First-principles data

Calculations on Mg₃Lu₃Ir₂Au in P6̄2m with PBEsol yield a cell volume V (Z = 1) of 177.8 Å³. With GFN1-xTB (tight binding), we obtain for ordered Sn₀.₂₅Si₀.₇₅ in Fmm2 a cell volume V of 407.2 Å³ and a number of atoms in the cell of 16. With r2SCAN+rVV10, we obtain for Zn₂In₂Se₃S in P4/mmm a cell volume V of 167.2 Å³ and a number of formula units Z of 1. Calculations on Ti₄AgInN₂ in P6̄m2 with PBEsol yield a cell volume V (8 atoms) of 108.9 Å³.